Simulation summary

Sc9Hf2Zr (P4/mmm) by r2SCAN meta-GGA -> shortest Sc–Hf bond length 3.20 angstrom, first-neighbor distance r(Sc–Sc) 3.20 angstrom, shortest Sc–Zr bond length 3.23 angstrom
AgBiSnSe4 (Imma) by r2SCAN+rVV10 -> zz component of the Ag electric-field-gradient tensor in its principal axis system 3.17 ×10²¹ V/m², electric field gradient asymmetry η at the silver nucleus 0.45, zz component of the Bi electric-field-gradient tensor in its principal axis system 3.74 ×10²¹ V/m², electric field gradient asymmetry η at the bismuth nucleus 0.86, magnitude of CQ(Bi) 38.1 MHz, highest Bi NQR frequency 5.96 MHz
ceria (CeO2) (Fm-3m, cubic), F-on-O substitution by r2SCAN with HSE06 band edges (remark: further charges may be stable) -> emission FWHM at 300 K for hole capture in charge state 0 0.45 eV
orthorhombic thiourea (Pmc2_1, orthorhombic) by r2SCAN+D3(BJ) (remark: doubtful) -> direction-averaged hole mass mh (harmonic mean) 1.570 m₀
tetragonal Cu3 In1 Pd4 (I4/mmm, tetragonal) by r2SCAN meta-GGA -> orbital-resolved DOS at EF for Pd 4d (eV⁻¹ per Pd atom) 0.17, orbital-resolved DOS at EF for Cu 3d (eV⁻¹ per Cu atom) 0.13, orbital-resolved DOS at EF for In 5s (eV⁻¹ per In atom) 0.070, orbital-resolved DOS at EF for In 5p (eV⁻¹ per In atom) 0.34
tetragonal magnesium molybdate (I4_1/a, tetragonal) by r2SCAN meta-GGA -> density 4.677 g/cm³, ⟨dNN⟩ 1.851 angstrom, lattice parameter along the a axis 4.918 angstrom, c 10.82 angstrom, mean bond length between the Mg site and its 8 nearest neighbours 2.260 angstrom
orthorhombic Ca4 Ge3 Ni4 (Cmcm, orthorhombic), (100) surface plane, terminated by Ca4 Ge3 Ni4 over Ca4 Ge3 Ni4 by r2SCAN meta-GGA -> isotropic part of the surface stress tensor (positive for tension) 1.1 N/m
trigonal O6 Ru1 Sr1 Ta1 (P312, trigonal), (10-11) surface plane, terminated by 2 O over Ta and, on the other side, terminated by O over O and Ru by r2SCAN meta-GGA -> averaged surface energy E_surf 0.82 J/m2, filled surface-state position with respect to the VB maximum 1.03 eV, mean surface stress (fxx + fyy)/2 (tension positive) 0.6 N/m
B5N2P2Sb (R3m) by HSE06 hybrid DFT (remark: doubtful) -> average DOS within approximately ±0.2 eV of the Fermi level 0.097 states/eV per atom
tetragonal Au1 Cu1 Sn1 (I4/mmm, tetragonal) by r2SCAN meta-GGA -> interband ε2 at 0.5 eV 54, interband ε2 at 0.75 eV 59, interband ε2 at 1 eV 59, interband ε2 at 1.25 eV 48, interband ε2 at 1.5 eV 33, interband ε2 at 2 eV 17
orthorhombic Be1 S2 Zn1 (Pmn2_1, orthorhombic), mobile electrons by HSE06 with spin–orbit coupling -> (PF/τ)_max (300 K, abs(S) ≥ 100 μV/K) 4.6 ×10¹⁰ W/(m K² s)
orthorhombic Ir1 Rh1 Zn6 (Pmm2, orthorhombic), iridium-193 Mössbauer spectra by r2SCAN meta-GGA -> iridium isomer shift referenced to metallic iridium -0.42 mm/s
tetragonal Hf2 Mo1 (I4/mmm, tetragonal), lattice fixed to that of Ti2Mo by DFT-LDA -> average DOS within approximately ±0.2 eV of the Fermi level 1.262 states/eV per atom, average band velocity magnitude at EF 4.091 10⁵ m/s
orthorhombic Ag1 Cl4 Cs1 K2 (Cmcm, orthorhombic) by r2SCAN+rVV10 -> Cs 5p electron count per atom (filled states) 6.0, band center ε_5p − E_VBM of occupied Cs states -6.76 eV, K 3p electron count per atom (filled states) 6.0, band center ε_3p − E_VBM of occupied K states -11.58 eV, Ag 4d electron count per atom (filled states) 9.9, band center ε_4d − E_VBM of occupied Ag states -1.60 eV
orthorhombic Ge1 O2 Y3 (Immm, orthorhombic) by r2SCAN meta-GGA -> O 2p electron count per atom (filled states) 4.9, mean energy of the filled oxygen 2p states measured from the Fermi level -5.80 eV
triclinic C14H10ClN3O4 (P-1, triclinic) by r2SCAN+rVV10 -> energy above the convex hull 328 meV atom⁻¹, E_coh 5.14 eV per atom, density 1.68 g/cm³
gamma-sodium ferrite by r2SCAN meta-GGA -> antiferromagnetic transition temperature 922 K, magnetic transition temperature (MFA) 1450 K, θCW -1390 K, energy width of the spin-wave spectrum 164 meV, maximum magnon velocity 49 km s⁻¹; vs experimental value: NaFeO2 (β, orthorhombic, Pna21): Néel temperature 723 K
monoclinic F5 K2 Sc1 (C2/m, monoclinic) by r2SCAN meta-GGA -> energy above the convex hull 0.0 meV atom⁻¹, E_coh 4.96 eV per atom, density 2.88 g/cm³
orthorhombic Ag2 H1 Ni3 O12 P3 (Ima2, orthorhombic) by r2SCAN+U -> P 3p electron count per atom (filled states) 1.1, band center ε_3p − E_VBM of occupied P states -6.51 eV, O 2p electron count per atom (filled states) 5.1, band center ε_2p − E_VBM of occupied O states -4.52 eV
hexagonal Hf5 Nb1 (P-62m, hexagonal) by r2SCAN meta-GGA -> interband ε2 at 0.5 eV 47, interband ε2 at 0.75 eV 33, interband ε2 at 1 eV 35, interband ε2 at 1.25 eV 32, interband ε2 at 1.5 eV 33, interband ε2 at 2 eV 30
monoclinic As5 La6 (C2/m, monoclinic) by r2SCAN+rVV10 -> average Bader charge of La 1.51 e, average Bader charge of As -1.77 e
Ca2MgSn2 (P4/mbm) by r2SCAN meta-GGA -> E_f -0.61 eV per atom
P4/mmm MnIr(110) on F-43m BeTe(110) by r2SCAN+rVV10 (remark: this method failed a lab check: work of separation) -> work of separation 2.16 J/m2
rock-salt zinc sulfide by DFT (PBEsol) -> average DOS within approximately ±0.4 eV of the Fermi level 0.266 states/eV per atom